Computed values

Calculations on CoAgAl (space group I4mm) with revPBE yield a unit cell volume of 86.02 Å³, a number of formula units Z of 2 and a volume per atom of 14.34 Å³.
With DFT-PBEsol, we obtain for In2BiP (space group P-4m2) a unit cell volume of 124.6 Å³ and a number of formula units Z of 1.
With SevenNet-0 (machine-learned potential), we obtain for Mg<sub>2</sub>Cd<sub>2</sub>HgSe<sub>5</sub> (space group Imm2) a unit cell volume of 578.9 Å³, a number of atoms in the cell of 20 and a volume per atom of 28.95 Å³.
Calculations on C<sub>10</sub>H<sub>10</sub>N<sub>4</sub>S (space group P-1) with r²SCAN+rVV10 yield a unit cell volume (50 atoms) of 488.0 Å³ and a volume per atom of 9.760 Å³.